DFT results

At the HSE06 hybrid DFT level, a pair made of substitutional gallium on the zirconium site and interstitial fluorine in m-ZrO2 (remark: Ga_Zr–F_i(+1) can rearrange into a lower defect; a lower state of Ga_Zr–F_i(+1) may be missing; F_i(+1) can rearrange into a lower defect; F_i can rearrange into a lower defect) shows a pair binding energy ((Ga_Zr–F_i) (q = +1) formed from Ga_Zr (q = 0) + F_i (q = +1), isolated defects minus complex) of 2.29 eV. According to r2SCAN meta-GGA, hexagonal Al6NiSi2 in P-62m has an average Bader charge of Ni of -4.16 e, an average Bader charge of Al of 1.56 e and an average Bader charge of Si of -2.59 e.